DFT results

Within hybrid DFT (HSE06), interstitial H in LiBO2 (space group I-42d) is found to have a charge-state transition level (+/-) referenced to the VBM of 5.17 eV and a charge-state transition level (+/-) under the CBM of 4.05 eV.
P-type carriers in Br2H12Sr7 (space group No. 174) was studied in r²SCAN + SOC, where its S (900 K, doping 1e+18 cm⁻³) equals 797 uV/K, its S (900 K, doping 1e+19 cm⁻³) equals 598 uV/K, its S (900 K, doping 1e+20 cm⁻³) equals 400 uV/K and its S (900 K, doping 1e+21 cm⁻³) equals 204 uV/K.
CdDyFrSe3 (space group No. 63) was studied in r²SCAN+rVV10 (remark: 4f levels left out), where its convex hull distance ΔE_hull equals 0.0 meV/atom, its D_calc equals 6.43 g/cm^3 and its heat of formation with spin-orbit effects included equals -1.587 eV/atom.
Within r²SCAN + SOC, p-type carriers in half-Heusler BiPdY (remark: The undoped crystal's own electrons and holes change the coefficient by 10 μV/K or more up to 10¹⁹ per cm³ at 300 K, up to 10²⁰ at 600 K and up to 10²⁰ at 900 K, and the second set's often at heavier doping and lower temperature too. Those values, of which some even have their sign reversed, hang on the gap, and on giving electrons and holes the same relaxation time. HSE06 gives these bands a gap of 0.12 eV) is found to have a S (300 K, doping 1e+18 cm⁻³) of 32 uV/K, a S (300 K, doping 1e+19 cm⁻³) of 109 uV/K and a S (300 K, doping 1e+20 cm⁻³) of 60 uV/K.
Sc6Zn7 (space group R-3m) was studied in DFT (r2SCAN), where its K_0 equals 79 GPa.
HfZn3Zr2 (101) (space group No. 123) (film thickness 12.4 Å) was studied in DFT (r2SCAN), where its specific surface energy equals 2.05 J/m^2.
BGaIn4P6 (space group No. 21) was studied in DFT-PBEsol, where its K_0 equals 79 GPa.
Within DFT (r2SCAN), As2Cs3O8Sc (space group No. 164) is found to have a convex hull distance ΔE_hull of 0.0 meV/atom, an energy of cohesion of 4.63 eV/atom and a D_calc of 4.78 g/cm^3.